Within r2SCAN, Hf2IrAu in P4/mmm is found to have a conventional cell volume (4 atoms) of 73.52 Å³ and a volume per atom of 18.38 Å³.

Within HISS, Pd4Ni5 intermetallic in I4/mmm, tetragonal is found to have a conventional cell volume of 243.5 Å³ and a number of formula units Z of 2.